We ran r2SCAN+U+rVV10 shifted to the HSE06 gap on V2OF7 [Pc, monoclinic] and found that its refractive index at long wavelengths is 1.83, its electronic permittivity is 3.35, its refractive index at 589 nm is 1.88, its birefringence at long wavelengths is 0.115, its birefringence at 589 nm is 0.133 and its Abbe number is 20. When aluminum hafnium oxynitride glass (Hf/(Al+Hf) = 0.27, N/(N+O) = 0.47) is calculated with r2SCAN+rVV10 (remark: a learned potential made the glass), the harmonic heat capacity (100 K) is 0.144 J/(g K), the harmonic heat capacity (150 K) is 0.238 J/(g K), the harmonic heat capacity (200 K) is 0.321 J/(g K), the harmonic heat capacity (250 K) is 0.389 J/(g K), the harmonic heat capacity (300 K) is 0.443 J/(g K) and the harmonic heat capacity (400 K) is 0.515 J/(g K). When MnPdPt2 [P4/mmm, tetragonal] is calculated with r²SCAN, the states at the Fermi level is 0.79 per eV per atom. We ran r²SCAN on ScMo6S8 [P1, triclinic] and found that its elastic constant (C24) is 12.4 GPa, its elastic constant (C25) is 11.9 GPa, its elastic constant (C34) is 14.0 GPa, its elastic constant (C35) is 6.7 GPa and its elastic constant (C36) is 11.9 GPa. When the LaSc0.5Lu0.5O3/SrSnO3 interface, strained to SrSnO3 (001) is calculated with a dielectric-dependent hybrid with spin–orbit coupling (remark: this method failed a lab check: barrier for electrons), the electron barrier from the first layer into the second is -2.906 eV. We ran r²SCAN on ZrFeGa [Imma, orthorhombic] and found that its electrons per atom (filled shells, Ga 4p) is 2.6 and its band centre from the Fermi level (filled shells, Ga 4p) is -3.23 eV. When antiperovskite La3InO (at a pressure of 1.5 GPa) is calculated with GGA-PBEsol, the lowest optical phonon at the zone centre (negative if imaginary) is 91.53 cm⁻¹. We ran r²SCAN on LiTl4F5 [I4/m, tetragonal] and found that its mean Bader basin volume (Li) is 2.9 Å³, its mean Bader basin volume (Tl) is 27.9 Å³ and its mean Bader basin volume (F) is 13.5 Å³. When LaScZn10 [Pmmm] is calculated with r²SCAN, the absorption of a small sphere in water (400 to 700 nm) is 12 μm²/μm³ and the absorption of a small sphere in water (700 to 1350 nm) is 4.8 μm²/μm³. We ran r2SCAN+rVV10 on CdCl2 [R-3m] (at 300 K) and found that its lattice thermal conductivity is 2.7 W/(m K), its isotopically pure lattice thermal conductivity is 2.7 W/(m K), its lattice thermal conductivity in 100 nm grains is 2.0 W/(m K), its lattice thermal diffusivity is 1.7 mm²/s, its isochoric heat capacity is 1.60 MJ/(m³ K) and its heat capacity weighted anharmonic linewidth percent of frequency is 4.6. When TiPtZn2 [P21/m, monoclinic] is calculated with r²SCAN, the interband ε2 (3 eV) is 13 and the interband ε2 (5 eV) is 12. When H6VO3F3 [R3m, rhombohedral] is calculated with HSE, the calculated band gap is 3.48 eV. When CaBi2O4 [Imma, orthorhombic] is calculated with HSE, the calculated least direct gap is 2.59 eV, the calculated band gap with spin-orbit coupling is 1.94 eV and the calculated least direct gap with spin-orbit coupling is 2.18 eV. When CuMgSbSe3 [P21/m] is calculated with r²SCAN, the resistivity times mean free path along worst axis is 256 ×10⁻¹⁶ Ω m². We ran r²SCAN on BaCaMg4N4 [P-3m1] and found that its electronic permittivity by r2SCAN is 5.80. When PtPdCu3 [Imm2, orthorhombic] is calculated with MACE-MPA-0 (machine-learned potential), the shear modulus (Hill average) is 53.38 GPa, the Young's modulus (Hill average) is 144.2 GPa, the Poisson's ratio (Hill average) is 0.350, the longitudinal speed of sound in a polycrystal is 4.382 km/s, the transverse speed of sound in a polycrystal is 2.103 km/s and the elastic Debye temperature is 295.4 K.